LuMgFeO4 in R3m by r²SCAN+U → magnetization M 0.0 μ_B/atom
Ca2ScRuO6 in P21/c, (10-1) surface, ending in O over O and O by DFT (r2SCAN) → vertical relaxation of surface oxygen (negative towards the centre of the slab) -0.24 Å
Ge6SiO8 in F-43m by DFT (PBEsol) → electron effective mass m* 0.56 m_e
Pb4Gd3Li4 in Immm by DFT (r2SCAN) → absolute value of the spin moment μ_S at the Gd site (SOC included) 7.16 μB
Ge3O4 in Pbam by DFT (r2SCAN) → mean atomic volume 13 Å3/atom
A15 AuTi3 by HSE12 → near-Fermi-level density of states (DOS, window half-width ≈ 0.4 eV) 0.547 states/eV per atom
ZrF4 in P-1 by DFT (r2SCAN) → convex hull distance ΔE_hull 45 meV/atom, atomisation energy per atom 5.84 eV atom⁻¹, calculated density 4.48 g cm⁻³; vs lab value: ZrF4 (C2/c): cohesive energy = 5.85 eV per atom (heats of formation); ZrF4 (monoclinic, C2/c): density = 4.6 g/cm³ (single crystal)
ScYLi2Se4 in P2/m by SevenNet-0 (machine-learned potential) → mean atomic volume 22 Å3/atom
columbite-type V2ZnO6, Cl_O defect, site 8d at 0.08 0.12 0.6 by r²SCAN with HSE06 band edges → ε(+1/0) − E_v 2.42 eV, E_c − ε(+1/0) 1.09 eV
AlWV2 in P4/mmm by DFT (r2SCAN) → average Bader volume per V atom 11.7 Å^3, average Bader volume per W atom 21.7 Å^3, average Bader volume per Al atom 12.4 Å^3
RbDyS₂ in R3̄m, iron atom occupying a dysprosium lattice site, in the growth that favours it most by r²SCAN+rVV10 with HSE06 band edges → formation energy in the +3 charge state with the Fermi level at the valence band maximum 1.33 eV, formation energy in the +2 charge state with the Fermi level at the valence band maximum 1.09 eV, formation energy in the +1 charge state with the Fermi level at the valence band maximum 1.24 eV, formation energy in the 0 charge state with the Fermi level at the valence band maximum 1.61 eV, formation energy in the -1 charge state with the Fermi level at the valence band maximum 3.45 eV, formation energy in the -2 charge state with the Fermi level at the valence band maximum 6.72 eV
InPdCu2 in F-43m by DFT (r2SCAN) → small-sphere absorption in water over the 400–700 nm range 40 μm²/μm³, small-sphere absorption in water over the 700–1350 nm range 0.78 μm²/μm³
AgRhZr4 in P4/mmm by DFT (r2SCAN) → modulus of rigidity 47.1 GPa, elastic modulus (E) 125 GPa, ν 0.33, calculated density 7.83 g cm⁻³, bulk modulus B 122 GPa, Ranganathan–Ostoja-Starzewski anisotropy index 0.33
Sr2NiIrO6 in Fm-3m by r²SCAN+U → highest spin moment in any atom-centred sphere 1.73 μB
TaP2O7 in P2_1 by DFT (r2SCAN) → μ_Ta 0.41 μB
CuSe2(010)/AlSb(110) interface, fit 2 by r²SCAN+rVV10 (remark: this method failed a lab check: work of separation) → ideal work of separation (W_sep) 0.651 J m⁻²
Au2Ho in I4/mmm by SCAN → formation enthalpy -1.1 eV atom⁻¹
Pt4Ca5 in C2/m by DFT (r2SCAN) → formation enthalpy -0.9 eV atom⁻¹
Pt2BaO5 in P-3m1 by PET-MAD, harmonic, on a structure that the potential relaxed and DFT didn't → lowest Γ-point optical phonon frequency from a machine-learned potential (negative if imaginary) -3 cm-1, ω_max(Γ) (MLIP, no LO-TO splitting) 679 cm-1, phonon ω_min over cell-doubling q (ML potential, < 0 if imaginary) -12 cm-1, most negative phonon frequency (MLIP, 0 if no imaginary modes) -12 cm-1, highest phonon wavenumber calculated with a machine-learning force field 679 cm-1
PdB in Cmcm by DFT (PBEsol) → polycrystalline transverse sound velocity 2.709 km s⁻¹, θ_D from elastic constants 419.8 K
Ba2IrPt3Sb4 in P-4m2 by DFT (r2SCAN) → calculated VBM–CBM gap 0.0 eV
CoMoSi in Pnma by PET-OMat-S (machine-learned potential) → K_0 232 GPa
SrZrO3/BaxPb1−xTiO3 (x = 0.5), strained to YInO3 (001) by a dielectric-dependent hybrid + SOC → valence-band offset (SrZrO3 minus Ba0.5Pb0.5TiO3) -1.337 eV, calculated E_g(SrZrO3) 5.872 eV, calculated E_g(Ba0.5Pb0.5TiO3) 2.610 eV
Mo2K3O7Br in P6_3/mmc by DFT (r2SCAN) → rms vibrational amplitude of potassium along a single axis at T = 298 K 0.170 Å, rms vibrational amplitude of molybdenum along a single axis at T = 298 K 0.118 Å, rms vibrational amplitude of oxygen along a single axis at T = 298 K 0.179 Å, rms vibrational amplitude of bromine along a single axis at T = 298 K 0.183 Å
Ti2AuAl in P4/mmm by DFT (r2SCAN) → Im ε_inter at ħω = 0.5 eV 33, Im ε_inter at ħω = 0.75 eV 41, Im ε_inter at ħω = 1 eV 28, Im ε_inter at ħω = 1.25 eV 22, Im ε_inter at ħω = 1.5 eV 19, Im ε_inter at ħω = 2 eV 14
CsSbF4 in Pbam by r²SCAN shifted to the HSE06 gap → lowest photon energy with direct absorption coefficient α_dir ≥ 1 μm⁻¹ 5.85 eV, calculated absorption onset relative to the band gap 0.01 eV, lowest photon energy with direct absorption coefficient α_dir ≥ 10 μm⁻¹ 5.86 eV, direct absorption coefficient at 589 nm 0.00 per μm, ideal solar cell efficiency for a 0.5 μm thick absorber with direct absorption only 0.0 %
Ag2CaSi2 in I4/mmm, +1.2% biaxial strain in the (100) plane by OFR2 → near-Fermi-level density of states (DOS, window half-width ≈ 0.2 eV) 0.289 states/eV per atom
V5TaC4 in C2/m by DFT (r2SCAN) → elastic stiffness constant C46 -48.6 GPa
Zr3AlN(001) contact on hexagonal GaN(11-20) by r²SCAN+rVV10 with HSE06 band edges (remark: this method failed a lab check: a barrier's change between two metals on one substrate) → barrier height Φ_Bn 0.640 eV, barrier height Φ_Bp 2.56 eV
chalcopyrite GaAgTe2 by r²SCAN+rVV10 → κ_L along a at 300 K (BTE, r2SCAN) 1.58 W/mK, κ_L along b at 300 K (r2SCAN, phonon BTE) 1.58 W/mK, lattice thermal conductivity κ_L in the c direction at 300 K from the phonon BTE with the r2SCAN functional 1.54 W/mK, Λ at κ_cum/κ_L = 0.5 (r2SCAN phonon BTE, 300 K) 42.4 nm, directionally averaged lattice thermal conductivity κ_l at 300 K for a monoisotopic composition (Peierls–Boltzmann equation, r2SCAN) 1.58 W/mK, four-phonon (4ph) share of scattering among the phonons responsible for heat transport at 300 K from the Peierls–Boltzmann equation in r2SCAN 26.9 %; vs lab value: thermal conductivity = 1 W/(m K) (chalcopyrite, 300 K)
InPd3Ti in C2/c by DFT (r2SCAN) → average QTAIM charge of Ti 1.48 e, average QTAIM charge of Pd -0.66 e, average QTAIM charge of In 0.49 e
Y3Au2Al7 in R-3m by DFT (r2SCAN) → Y 4d partial density of states at the Fermi level per eV per Y atom 0.75, Au 5d partial density of states at the Fermi level per eV per Au atom 0.055, Al 3p partial density of states at the Fermi level per eV per Al atom 0.19